First-principles data

r²SCAN+rVV10 with HSE06 band edges run on wurtz-kesterite Ag2CdS4Sn, sulfur vacancy defect, Wyckoff 2a (0.37, 0.15, 1.0), at the chemical potential limit that most favors the defect (remark: further charges may be stable) finished: formation energy with Fermi level at valence band top (charge +2) = 0.88 eV, formation energy with Fermi level at valence band top (charge +1) = 1.59 eV, formation energy with Fermi level at valence band top (charge 0) = 1.32 eV
r²SCAN with HSE06 band edges run on Ba3Nb2O18P4 [P-1], carbon substitutional on oxygen, 2i site at (0.05, 0.19, 0.22), under the growth conditions most favorable for the defect (remark: further charges may be stable) finished: formation energy with Fermi level at valence band top (charge -2) = 11.54 eV
r²SCAN+rVV10 with HSE06 band edges run on Cd2GeSiAs4 [I-4], Cd vacancy, site 2c at 0 0.5 0.25, in the growth that favours it most finished: formation energy with Fermi level at valence band top (charge +2) = 2.37 eV, formation energy with Fermi level at valence band top (charge 0) = 2.21 eV, formation energy with Fermi level at valence band top (charge -1) = 2.22 eV, formation energy with Fermi level at valence band top (charge -2) = 2.29 eV
r²SCAN+rVV10 with HSE06 band edges run on AgCuSnTe4Zn [I-4], aluminum substitutional on zinc, at the allowed chemical potentials that minimize its formation energy finished: formation energy with Fermi level at valence band top (charge +1) = 0.19 eV, formation energy with Fermi level at valence band top (charge 0) = 0.62 eV
r²SCAN with HSE06 band edges run on Cs2O9P2U [Pmmn], carbon substitutional on oxygen, Wyckoff position 2b at (0.25, 0.75, 0.09), most favourable chemical potential limit for the defect (remark: further charges may be stable) finished: formation energy with Fermi level at valence band top (charge +2) = 1.83 eV, formation energy with Fermi level at valence band top (charge +1) = 2.65 eV, formation energy with Fermi level at valence band top (charge 0) = 4.60 eV
r²SCAN with HSE06 band edges run on PtSiSb [Pbca], O on Sb's site, in the growth that favours it most finished: formation energy with Fermi level at valence band top (charge +1) = 4.58 eV, formation energy with Fermi level at valence band top (charge 0) = 4.21 eV, formation energy with Fermi level at valence band top (charge -1) = 4.29 eV, formation energy with Fermi level at valence band top (charge -2) = 4.86 eV, formation energy with Fermi level at valence band top (charge -3) = 5.83 eV
r²SCAN with HSE06 band edges run on orthorhombic InO4V, nickel substitutional on indium, at the allowed chemical potentials that minimize its formation energy finished: formation energy with Fermi level at valence band top (charge +1) = 0.16 eV, formation energy with Fermi level at valence band top (charge 0) = 1.40 eV, formation energy with Fermi level at valence band top (charge -1) = 3.21 eV
r²SCAN with HSE06 band edges run on HfTi3O8 [P-1], F on O's site, site 2i at 0.42 0.63 0.65, in the growth that favours it most (remark: further charges may be stable) finished: formation energy with Fermi level at valence band top (charge +1) = -3.21 eV, formation energy with Fermi level at valence band top (charge 0) = 0.21 eV
r²SCAN with HSE06 band edges run on Ba2YTaO6 [Fm-3m], interstitial H, in the growth that favours it most (remark: The perfect crystal gains by a distortion that a defect or a carrier set off in another calculation, so it is probably unstable at 0 K, and these numbers are for the undistorted form) finished: formation energy with Fermi level at valence band top (charge -1) = 6.27 eV
r²SCAN with HSE06 band edges run on AlO4Ta [C2/m], native tantalum interstitial, at the allowed chemical potentials that minimize its formation energy finished: formation energy with Fermi level at valence band top (charge -1) = 9.63 eV
r²SCAN+rVV10 with HSE06 band edges run on ordered ZnTe0.25Se0.75 [R3m], fluorine substitutional on tellurium, at the allowed chemical potentials that minimize its formation energy finished: formation energy with Fermi level at valence band top (charge +1) = 0.20 eV, formation energy with Fermi level at valence band top (charge 0) = 1.67 eV, formation energy with Fermi level at valence band top (charge -1) = 2.13 eV, formation energy with Fermi level at valence band top (charge -2) = 4.54 eV
r²SCAN+rVV10 with HSE06 band edges run on CsGaSe3 [P2_1/c], fluorine substitutional on selenium, Wyck. 4e, frac. coords 0.5 0.67 0.69, defect's lowest-energy growth limit (remark: further charges may be stable) finished: formation energy with Fermi level at valence band top (charge +1) = 0.22 eV, formation energy with Fermi level at valence band top (charge 0) = 1.47 eV, formation energy with Fermi level at valence band top (charge -1) = 2.65 eV